DFT results

Crystal; Space group; Theory; Vibrational free energy F_vib at T = 300 K (SCPH, r²SCAN-corrected ML potential) [meV per atom]; SCPH atomic volume at 300 K using an r2SCAN-corrected potential [A^3/atom]; Anharmonicity measure σ at 300 K from SCPH with an r2SCAN+rVV10-corrected potential
Ge8SSe7; #2; self-consistent phonons (a learned potential corrected by r2SCAN+rVV10, on DFT's structure as the potential relaxed it when warm); -39.9; 23.54; 0.23